P63mc AlN(11-20) on 4H SiC(11-20) was studied in r2SCAN+rVV10 with HSE06 band edges, where its valence offset (film less substrate) equals -1.99 eV and its conduction offset (film less substrate) equals 0.516 eV. Within r2SCAN+rVV10 with HSE06 band edges, tetragonal ZrO2 (100) on top of orthorhombic InBr (110) is found to have a valence offset (film less substrate) of -2.97 eV and a conduction offset (film less substrate) of 1.41 eV. Within r2SCAN+rVV10 with HSE06 band edges, cubic KZnF3 (110) on top of 1:2 ordered perovskite Ba3MgNb2O9 (10-12), lattice match 3 is found to have a valence offset (film less substrate) of -1.54 eV and a conduction offset (film less substrate) of 0.575 eV. Within r2SCAN+rVV10, zinc-blende BeTe (100) on top of tetragonal InGaP2 (001) [zincblende (100)], lattice match 4 (remark: not checked against measurements) is found to have a valence offset (film less substrate) of 0.50 eV and a conduction offset (film less substrate) of 1.15 eV. cubic CdTe (110) on top of antifluorite Na2O (111), lattice match 3 was studied in r2SCAN+rVV10 with HSE06 band edges, where its valence offset (film less substrate) equals -0.571 eV and its conduction offset (film less substrate) equals -2.87 eV. Within r2SCAN+rVV10 with HSE06 band edges, tetragonal AlInAs2 (100) [zincblende (110)] on top of B1 KI (110) is found to have a valence offset (film less substrate) of 2.13 eV and a conduction offset (film less substrate) of -1.18 eV. rhombohedral NaErS2 (0001) on top of hexagonal ZnO (0001)A was studied in r2SCAN+rVV10 with HSE06 band edges (remark: 4f levels left out), where its valence offset (film less substrate) equals 0.289 eV and its conduction offset (film less substrate) equals 0.905 eV. monoclinic ZrS3 (001) on top of cuprite Cu2O (110) was studied in r2SCAN+rVV10 with HSE06 band edges, where its valence offset (film less substrate) equals -1.07 eV and its conduction offset (film less substrate) equals -1.06 eV. Within r2SCAN+rVV10 with HSE06 band edges, emplectite BiCuS2 (001) on top of hexagonal ZnS (10-10) [4H polytype] is found to have a valence offset (film less substrate) of 0.56 eV and a conduction offset (film less substrate) of -1.68 eV. Within r2SCAN+rVV10 with HSE06 band edges, Fm-3m NaF(100) on F-43m GaN(110), fit 2 is found to have a valence offset (film less substrate) of -3.47 eV and a conduction offset (film less substrate) of 2.36 eV. Within r2SCAN+rVV10 with HSE06 band edges, I-42d CuGaTe2(103) on P3121 Te(10-10) is found to have a valence offset (film less substrate) of -0.09 eV and a conduction offset (film less substrate) of 0.70 eV. trigonal SiO2 (10-10) on top of SnSe (100) (Pnma) was studied in r2SCAN+rVV10 with HSE06 band edges, where its valence offset (film less substrate) equals -3.80 eV and its conduction offset (film less substrate) equals 3.08 eV. Within r2SCAN+rVV10 with HSE06 band edges, rhombohedral ZnTiO3 (0001) on top of MoSi2-type OsAl2 (101) is found to have a valence offset (film less substrate) of -3.94 eV and a conduction offset (film less substrate) of -0.21 eV. Within r2SCAN+rVV10 with HSE06 band edges, Pm-3m Ca3SnO(100) on Pnma GeSe(100) is found to have a valence offset (film less substrate) of 1.48 eV and a conduction offset (film less substrate) of 0.39 eV. Within r2SCAN+rVV10 with HSE06 band edges, I-42d AgInS2(110) on P-4m2 AlInP2(100) [zincblende (110)] (remark: not checked against measurements) is found to have a valence offset (film less substrate) of -0.41 eV and a conduction offset (film less substrate) of -1.14 eV. Within r2SCAN+rVV10 with HSE06 band edges, B1 KI (110) on top of SiC (110) (F-43m) is found to have a valence offset (film less substrate) of -1.00 eV and a conduction offset (film less substrate) of 1.49 eV. Within r2SCAN+rVV10 with HSE06 band edges, cubic GeTe (100) on top of rhombohedral CuGaO2 (01-12) is found to have a valence offset (film less substrate) of 1.27 eV and a conduction offset (film less substrate) of -0.890 eV. Within r2SCAN+rVV10 with HSE06 band edges, rhombohedral AlF3 (01-12) on top of SiO2 (100) (I-42d), lattice match 2 is found to have a valence offset (film less substrate) of -1.91 eV and a conduction offset (film less substrate) of 1.01 eV. tetragonal HfO2 (100) on top of trigonal BaMg2P2 (10-11) was studied in r2SCAN+rVV10 with HSE06 band edges, where its valence offset (film less substrate) equals -3.41 eV and its conduction offset (film less substrate) equals 1.14 eV. Within r2SCAN+rVV10 with HSE06 band edges, rock-salt MgO (100) on top of cubic Ag3PO4 (100) is found to have a valence offset (film less substrate) of 0.11 eV and a conduction offset (film less substrate) of 5.03 eV. tetragonal MgSiAs2 (001) on top of tetragonal InGaAs2 (001) [zincblende (100)], lattice match 2 was studied in r2SCAN+rVV10 (remark: not checked against measurements), where its valence offset (film less substrate) equals -0.41 eV and its conduction offset (film less substrate) equals 0.79 eV. Within r2SCAN+rVV10 with HSE06 band edges, orthorhombic Ag2GeS3 (110) on top of cubic GaSb (110) is found to have a valence offset (film less substrate) of -1.06 eV and a conduction offset (film less substrate) of -0.05 eV. cubic MgSe2 (110) on top of hexagonal MoTe2 (0001) was studied in r2SCAN+rVV10 with HSE06 band edges, where its valence offset (film less substrate) equals -0.714 eV and its conduction offset (film less substrate) equals 0.743 eV. cubic AlP (110) on top of hexagonal WSe2 (0001) was studied in r2SCAN+rVV10 with HSE06 band edges, where its valence offset (film less substrate) equals -1.30 eV and its conduction offset (film less substrate) equals -0.451 eV. Within r2SCAN+rVV10 with HSE06 band edges, tetragonal Ca4Sb2O (001) on top of chalcopyrite MgGeP2 (110) is found to have a valence offset (film less substrate) of 0.795 eV and a conduction offset (film less substrate) of 0.0741 eV. α-CdP2 (100) on top of orthorhombic Ca2Si (001) was studied in r2SCAN+rVV10 with HSE06 band edges, where its valence offset (film less substrate) equals -0.937 eV and its conduction offset (film less substrate) equals 0.504 eV. Within r2SCAN+rVV10 with HSE06 band edges, palmierite-type Ba3V2O8 (01-12) on top of tetragonal CuGaSe2 (110) is found to have a valence offset (film less substrate) of -3.31 eV and a conduction offset (film less substrate) of 0.664 eV. Within r2SCAN+rVV10 with HSE06 band edges, R-3m AgInO2(01-12) on Pm-3m SrTiO3(110) is found to have a valence offset (film less substrate) of 0.917 eV and a conduction offset (film less substrate) of -0.801 eV. Measurements on the interface of SrTiO3 with TiO2 (anatase) find a valence band offset of 0.2 eV (TiO2's edge is the higher). Within r2SCAN+rVV10 with HSE06 band edges, cubic SrTiO3 (100) on top of TiO2 (112) (I41/amd) is found to have a valence offset (film less substrate) of 2.08 eV and a conduction offset (film less substrate) of 1.83 eV. Within r2SCAN+rVV10 with HSE06 band edges, R-3c InF3(01-12) on R-3m RbErS2(10-14) (remark: 4f levels left out) is found to have a valence offset (film less substrate) of -5.90 eV and a conduction offset (film less substrate) of -2.62 eV. Within r2SCAN+rVV10 with HSE06 band edges, tetragonal CuAlS2 (110) on top of cubic Y2O3 (110) is found to have a valence offset (film less substrate) of 2.89 eV and a conduction offset (film less substrate) of 0.34 eV. Within r2SCAN+rVV10 with HSE06 band edges, tetragonal CdZnTe2 (100) [zincblende (110)] on top of orthorhombic Bi2S3 (100) is found to have a valence offset (film less substrate) of 0.912 eV.